We ran r2SCAN+SOC on LaGa [Pm-3m] and found that its cell volume V (Z = 1) is 53.70 Å³.
When Ca2Pd2CoNiP4 [C222] is calculated with r²SCAN, the cell volume V is 308.9 Å³, the number of atoms in the cell is 20 and the volume per atom is 15.45 Å³.